Computed values

r2SCAN+rVV10 gives Y4SnSb2Se in P2/m a mean Bader charge on yttrium atoms of 1.72 e, a mean Bader charge on tin atoms of -1.87 e, a mean Bader charge on antimony atoms of -1.75 e and a mean Bader charge on selenium atoms of -1.50 e.
DFT (r2SCAN) predicts that Al₂B₂₄C in Pnn2 has a mean Bader charge on aluminum atoms of 2.31 e, a mean Bader charge on boron atoms of -0.09 e and a mean Bader charge on carbon atoms of -2.48 e.
DFT (r2SCAN) gives Au₃LaSi in I4mm a mean Bader charge on lanthanum atoms of 1.75 e, a mean Bader charge on gold atoms of -0.86 e and a mean Bader charge on silicon atoms of 0.82 e.
DFT (r2SCAN) predicts that C₂Ta₃Zn in P6₃/mmc has a mean Bader charge on tantalum atoms of 1.53 e, a mean Bader charge on zinc atoms of -0.58 e and a mean Bader charge on carbon atoms of -2.00 e.
r2SCAN+U gives Bi₂Co₂O₇ in Fd-3m a mean Bader charge on bismuth atoms of 2.11 e, a mean Bader charge on cobalt atoms of 1.58 e and a mean Bader charge on oxygen atoms of -1.05 e.
DFT (r2SCAN) gives In₅MgSc₆ in Immm a mean Bader charge on scandium atoms of 1.29 e, a mean Bader charge on magnesium atoms of 1.10 e and a mean Bader charge on indium atoms of -1.77 e.
DFT (r2SCAN) gives Ag₃Al₈Y₃ in Immm a mean Bader charge on yttrium atoms of 1.55 e, a mean Bader charge on silver atoms of -1.24 e and a mean Bader charge on aluminum atoms of -0.12 e.
DFT (r2SCAN) predicts that ZnNbF6 in P-1 has a mean Bader charge on zinc atoms of 1.57 e, a mean Bader charge on niobium atoms of 2.75 e and a mean Bader charge on fluorine atoms of -0.72 e.
DFT (r2SCAN) predicts that CaLa₃Zn₂ in Pmc2₁ has a mean Bader charge on calcium atoms of 1.18 e, a mean Bader charge on lanthanum atoms of 0.84 e and a mean Bader charge on zinc atoms of -1.86 e.
DFT (r2SCAN) predicts that Cu₃Zn in I4/mmm has a mean Bader charge on copper atoms of -0.08 e and a mean Bader charge on zinc atoms of 0.23 e.
DFT (r2SCAN) gives La₁₁Mg₉Ni₄ in Cmmm a mean Bader charge on lanthanum atoms of 0.82 e, a mean Bader charge on magnesium atoms of -0.14 e and a mean Bader charge on nickel atoms of -1.93 e.
r2SCAN+rVV10 predicts that C₈H₄N₂O₂ in P2₁/c has a mean Bader charge on carbon atoms of 0.53 e, a mean Bader charge on hydrogen atoms of 0.16 e, a mean Bader charge on oxygen atoms of -1.15 e and a mean Bader charge on nitrogen atoms of -1.27 e.